DFT results

| Crystal | Space group | Theory | Result |
|---|---|---|---|
| Sr3Cu11 | Immm | r²SCAN | volume of the conventional unit cell 504.6 Å³; number of atoms in the cell 28; volume per atom 18.02 Å³ |
| La4NBrCl4 | C2/m | r2SCAN+rVV10 | volume of the conventional unit cell (Z = 2) 547.2 Å³; volume per atom 27.36 Å³ |
| MgZnIn4O8 | Amm2 | r²SCAN | volume of the conventional unit cell 328.0 Å³; number of formula units Z 2 |
| TaPt5Si | P4/mmm | r²SCAN | volume of the conventional unit cell 108.7 Å³; number of formula units Z 1 |